Calculated properties

Q: What does PBEsol+DMFT give for MgNi5As2 (space group #12)?
A: The Sommerfeld coefficient γ is 18.320 mJ/(mol K²).